SnBaOS in Pbcm, No. 57; r2SCAN+rVV10; modulus of elasticity in shear 12.3 GPa; Young's modulus E 32.3 GPa; Poisson's ratio 0.31; ρ 4.88 g/cc; bulk modulus (K) 28.3 GPa; A^U 5.3
Ni4Co3MnB4 in P-3m1, No. 164; r2SCAN; modulus of elasticity in shear 81 GPa; Young's modulus E 216 GPa
CuBa2TeS5 in Cmc2_1, No. 36; r2SCAN+rVV10; total magnetic moment per atom 0.0 μ_B/atom
TaLaO4 in I4_1/a, No. 88, pressurized to 5 GPa; r2SCAN (remark: doubtful); hole effective mass m_h* harmonically averaged over directions 2.209 m_e